Computed values

compound  space group  case  functional  heat-carrier mean free path (median) [nm]  median phonon group velocity (heat-carrying modes) [km s⁻¹]  median relaxation time τ of the heat carriers [ps]
Ag3SSe3V  R3m  300 K  r2SCAN+rVV10  37  1.5  21
HfTe5  Cmcm  300 K  r2SCAN+rVV10  20  1.5  13
clinopyroxene Ge2MnO6Sr  -  600 K  r2SCAN+U  14  2.9  4.7
AsLa2O2PPd2  P4mm  600 K  r2SCAN  5.4  2.2  3.2
BPSi2  I-42d  300 K  r2SCAN  460  5.3  81
In2Te5(I)  -  300 K  r2SCAN+rVV10  20  1.2  19
AgO6RuTe  P-31c  300 K  r2SCAN  24  2.5  9.9
As2Br12Cs5  R-3m  300 K  r2SCAN+rVV10  8.6  1.1  6.7